Computed values

PBEsol predicts that Co2VSi3 in P-4m2 has a single-crystal elastic constant C33 of 310.4 GPa, a single-crystal elastic constant C44 of 97.32 GPa, a VRH Poisson's ratio of 0.310, a polycrystalline longitudinal sound velocity of 7.547 km/s, a transverse wave speed c_T in a polycrystalline solid of 3.958 km/s and a θ_D from the mean sound velocity of 563.5 K. r2SCAN0 predicts that chalcopyrite ZnSnP2 in I-42d has a single-crystal elastic constant C33 of 122 GPa, a single-crystal elastic constant C44 of 59.7 GPa and a single-crystal elastic constant C66 of 58.9 GPa. PBEsol predicts that Zr6CN5 in R32 has a single-crystal elastic constant C33 of 642.7 GPa, a single-crystal elastic constant C44 of 57.14 GPa, a VRH Poisson's ratio of 0.293, a polycrystalline longitudinal sound velocity of 7.321 km/s, a transverse wave speed c_T in a polycrystalline solid of 3.961 km/s and a θ_D from the mean sound velocity of 571.0 K. SCAN gives chalcopyrite copper thiogallate a single-crystal elastic constant C33 of 122 GPa, a single-crystal elastic constant C44 of 55.5 GPa and a single-crystal elastic constant C66 of 56.8 GPa. PBEsol gives Ti8Mn3Ag in P4/mmm a single-crystal elastic constant C33 of 196.6 GPa, a single-crystal elastic constant C44 of 2.38 GPa and a VRH Poisson's ratio of 0.428. r2SCAN gives CuV3Ti2 in R-3m a single-crystal elastic constant C33 of 304.6 GPa, a single-crystal elastic constant C44 of 78.00 GPa, a VRH Poisson's ratio of 0.307, a polycrystalline longitudinal sound velocity of 6.529 km/s, a transverse wave speed c_T in a polycrystalline solid of 3.445 km/s and a θ_D from the mean sound velocity of 472.0 K. vdW-DF3-opt2 predicts that Cu2Mg2Ba3Sb4 in P-3m1 has a single-crystal elastic constant C33 of 69.72 GPa, a single-crystal elastic constant C44 of 30.85 GPa, a VRH Poisson's ratio of 0.230, a polycrystalline longitudinal sound velocity of 3.920 km/s, a transverse wave speed c_T in a polycrystalline solid of 2.322 km/s and a θ_D from the mean sound velocity of 246.4 K. HSE06 gives Nb2Cr3Co in R-3m a single-crystal elastic constant C33 of 473.4 GPa, a single-crystal elastic constant C44 of 46.71 GPa, a VRH Poisson's ratio of 0.382, a polycrystalline longitudinal sound velocity of 6.365 km/s, a transverse wave speed c_T in a polycrystalline solid of 2.785 km/s and a θ_D from the mean sound velocity of 396.5 K. PBEsol predicts that BaCaPBr in R3m has a single-crystal elastic constant C33 of 49.40 GPa, a single-crystal elastic constant C44 of 17.94 GPa, a VRH Poisson's ratio of 0.271, a polycrystalline longitudinal sound velocity of 3.840 km/s, a transverse wave speed c_T in a polycrystalline solid of 2.151 km/s and a θ_D from the mean sound velocity of 227.3 K. HSE06 predicts that NiLaCa2Sr in P4/mmm has a single-crystal elastic constant C33 of 59.44 GPa, a single-crystal elastic constant C44 of 20.24 GPa, a VRH Poisson's ratio of 0.248, a polycrystalline longitudinal sound velocity of 3.839 km/s, a transverse wave speed c_T in a polycrystalline solid of 2.223 km/s and a θ_D from the mean sound velocity of 220.5 K. revPBE predicts that beta-plumbous fluoride has a single-crystal elastic constant C33 of 95.0 GPa, a single-crystal elastic constant C44 of 17.8 GPa and a single-crystal elastic constant C66 of 17.8 GPa. In the lab, PbF2 (Fm-3m) shows a C44 of 24.52 GPa (cubic, single crystal). r2SCAN0 predicts that stibnite diantimony trisulfide has a single-crystal elastic constant C33 of 31.5 GPa, a single-crystal elastic constant C44 of 27.0 GPa and a single-crystal elastic constant C66 of 6.6 GPa.